First-principles data

1. LaMg5 (Cmmm): DFT-r2SCAN colour CIELAB (L*) 87, colour CIELAB (a*) 0.00, colour CIELAB (b*) 4, colour CIELAB (C*) 4
2. Ti4Ni2P3 (Amm2): DFT-r2SCAN colour CIELAB (L*) 76, colour CIELAB (a*) 0.00, colour CIELAB (b*) 2, colour CIELAB (C*) 2
3. lanthanum nickel germanide La₃Ni₂Ge₃ (No. 63): DFT-r2SCAN colour CIELAB (L*) 73, colour CIELAB (a*) -1, colour CIELAB (b*) 1, colour CIELAB (C*) 1
4. intermetallic Ca₃AgSn (No. 63): DFT-r2SCAN colour CIELAB (L*) 79, colour CIELAB (a*) 4, colour CIELAB (b*) 11, colour CIELAB (C*) 12
5. gallium niobium telluride GaNb₂Te₄ (No. 12): r2SCAN+rVV10 colour CIELAB (L*) 70, colour CIELAB (a*) -1, colour CIELAB (b*) -2, colour CIELAB (C*) 2
6. Ba5LaIn6 (Immm): DFT-r2SCAN colour CIELAB (L*) 81, colour CIELAB (a*) -2, colour CIELAB (b*) 3, colour CIELAB (C*) 3
7. Ca2Ag12Ga5 (R-3m): DFT-r2SCAN colour CIELAB (L*) 90, colour CIELAB (a*) -1, colour CIELAB (b*) 9, colour CIELAB (C*) 9
8. scandium gallium antimonide Sc₆GaSb₂ (No. 189): DFT-r2SCAN colour CIELAB (L*) 72, colour CIELAB (a*) 6, colour CIELAB (b*) 7, colour CIELAB (C*) 10